{"formula": "AcCuIrO5", "sg": "P-1", "xc": "r2SCAN shifted to the HSE06 gap", "589 nm refractive index along an indicatrix axis inclined at 27° to a": 2.46, "refractive index n for 589 nm light polarised nearly perpendicular to (010)": 3.16, "n(589 nm) at 31° from c": 3.70}
{"formula": "RbScSnCl6", "sg": "P312", "xc": "r2SCAN+rVV10 shifted to the HSE06 gap", "ordinary refractive index at 589 nm": 1.90, "RI at 589 nm (along c)": 1.79}
{"formula": "(H3O)2LiTiF6", "sg": "C2/m", "xc": "r2SCAN+U+rVV10 shifted to the HSE06 gap", "n(589 nm) at 51° from c": 1.42, "n_b(589 nm)": 1.45, "589 nm refractive index along an indicatrix axis inclined at 28° to a": 1.47}
{"formula": "In2GeS", "sg": "I-42d", "xc": "r2SCAN+rVV10 shifted to the HSE06 gap", "ordinary refractive index at 589 nm": 3.94, "RI at 589 nm (along c)": 4.35}
{"formula": "RaSrBiAt", "sg": "R3m", "xc": "r2SCAN+rVV10 shifted to the HSE06 gap", "ordinary refractive index at 589 nm": 3.06, "RI at 589 nm (along c)": 3.16}
{"formula": "Li3NiCo2O6", "sg": "C2/m", "xc": "r2SCAN+U shifted to the HSE06 gap", "589 nm refractive index along an indicatrix axis inclined at 23° to a": 2.17, "n(589 nm) at 37° from c": 2.70, "n_b(589 nm)": 2.79}
{"formula": "TlCuSc2S4", "sg": "Cmcm", "xc": "r2SCAN shifted to the HSE06 gap", "index of refraction for a-polarized light (589 nm)": 3.15, "n_b(589 nm)": 3.01, "RI at 589 nm (along c)": 3.24}
{"formula": "Mn2GaCrO6", "sg": "P1", "xc": "r2SCAN+U shifted to the HSE06 gap", "refractive index for 589 nm light polarised at an angle of 33° to the b-axis": 2.32, "n(589 nm) at 29° from c": 2.58, "589 nm refractive index along an indicatrix axis inclined at 9° to a": 2.72}
{"formula": "AgIrF6", "sg": "R-3", "xc": "r2SCAN shifted to the HSE06 gap", "ordinary refractive index at 589 nm": 2.05, "RI at 589 nm (along c)": 2.70}
{"formula": "Pb2IrBr8", "sg": "P-1", "xc": "r2SCAN+rVV10 shifted to the HSE06 gap", "refractive index for 589 nm light polarised at an angle of 22° to the b-axis": 1.11, "589 nm refractive index along an indicatrix axis inclined at 14° to a": 2.01, "n(589 nm) at 37° from c": 2.15}
{"formula": "LiCePo2", "sg": "R-3m", "xc": "r2SCAN+rVV10 shifted to the HSE06 gap", "ordinary refractive index at 589 nm": 3.64, "RI at 589 nm (along c)": 3.44}
{"formula": "La2CdCoO6", "sg": "R-3", "xc": "r2SCAN+U shifted to the HSE06 gap", "ordinary refractive index at 589 nm": 2.71, "RI at 589 nm (along c)": 2.66}
{"formula": "NaCdInF6", "sg": "P4_2nm", "xc": "r2SCAN shifted to the HSE06 gap", "ordinary refractive index at 589 nm": 1.46, "RI at 589 nm (along c)": 1.48}
{"formula": "ordered Na2AuSb0.5As0.5", "sg": "Amm2", "xc": "r2SCAN shifted to the HSE06 gap", "index of refraction for a-polarized light (589 nm)": 2.56, "n_b(589 nm)": 3.09, "RI at 589 nm (along c)": 4.75}
{"formula": "LiPaSeS2", "sg": "P21/m", "xc": "r2SCAN shifted to the HSE06 gap", "589 nm refractive index along an indicatrix axis inclined at 21° to a": 3.07, "n_b(589 nm)": 3.59, "n(589 nm) at 15° from c": 3.97}
{"formula": "C13H12ClN3O3S", "sg": "P-1", "xc": "r2SCAN+rVV10 shifted to the HSE06 gap", "refractive index for 589 nm light polarised at an angle of 60° to the b-axis": 1.75, "589 nm refractive index along an indicatrix axis inclined at 30° to a": 1.83, "refractive index for 589 nm light polarised at an angle of 41° to the b-axis": 1.96}